Compound  Space group  System  Method  Remark  Surface formation energy [J/m^2]
Mg2BiI  I-42d  (001) surface  r2SCAN+rVV10  -  0.37
ZrCuAl  P-62m  (10-10) facet, 17.0 Å thick film  r2SCAN  -  2.18
LaAsS3  Pna21  (100) surface, ending in S (out of AsS) over As (out of AsS), La, S, S, S, S, La, AsS, AsS and La  r2SCAN  -  0.48
YVB4  Pbam  (211) surface  r2SCAN  -  2.46
MnPt2Se6  C2/m  (401) facet  r2SCAN  -  0.35
Ti3Pt  Pm-3n  (221) surface  r2SCAN  -  2.32
Nb7Mo  P4/mmm  (100) facet, top layer half a layer of Nb, then Nb3Mo  r2SCAN  -  2.69
Pd5Zn6  C2/m  (010) facet, 12.8 Å thick film  HSE06  doubtful: it includes the strain energy of another functional's geometry  1.07
WMoS4  P-6m2  (0001) facet  r2SCAN+rVV10  -  0.18
ErCrCoSi2  P4/nmm  (110) facet  r2SCAN  -  1.85
TaOI2Br  C2/m  (001) surface  r2SCAN+rVV10  -  0.13
BiCuPdS3  P212121  (001) facet, top layer Cu, then 2 S  r2SCAN  -  0.32
Sc4TiO8  Cm  (110) facet  r2SCAN  -  0.89
Cs2LiSbCl6  Fm-3m  (111) facet  r2SCAN+rVV10  may be polar  0.42
Pd2Te  Pnma  (010) surface  r2SCAN  -  0.34
TiNb5Mo6  Immm  (001) facet, 20.3 Å thick film  PBEsol  -  2.76
Ta6WMo5N8  Pmm2  (001) facet  r2SCAN  -  1.40
Cs2U2O7  C2/m  (010) surface, ending in Cs2U2O7 over Cs2U2O7  r2SCAN  -  0.51
tantalum hemicarbide (Ta2C)  P63/mmc  (20-21) facet  r2SCAN  -  2.67
Cs35Au36  Pmm2  (120) facet  r2SCAN  -  0.21
Rh5Ni4  I4/mmm  (101) facet, 9.9 Å thick film  HSE06  doubtful: it includes the strain energy of another functional's geometry  1.89
Cs3TaSb8  C2  (10-1) facet  r2SCAN+rVV10  -  0.18
Mg2MnPd6  Pnma  (011) facet  r2SCAN  -  1.41
Y2GaSn  P21/m  (20-1) facet  r2SCAN  -  1.13
In32SiP31  P-43m  (221) facet  r2SCAN+rVV10  -  1.05
AcTe  Fm-3m  (100) surface  r2SCAN+rVV10  -  0.54
Y2Zn6Th2O6S7  P-4m2  (101) surface  r2SCAN  -  0.81
NaCa4Ag2Te6  P-3m1  (0001) facet  r2SCAN  -  0.25
Sc4IrNi2  R-3m  (0001) facet, 14.4 Å thick film  mBEEF  doubtful: it includes the strain energy of another functional's geometry  0.99
K3Al5Te8  C2  (110) facet  r2SCAN+rVV10  -  0.28
Ru5Al4Ge  P4/mmm  (001) surface, ending in half a plane of Ge over Ru  r2SCAN  -  1.99
Fe3Rh4Zn  R-3m  (11-20) facet, top layer Fe3Rh4Zn, then Fe3Rh4Zn  r2SCAN  -  2.20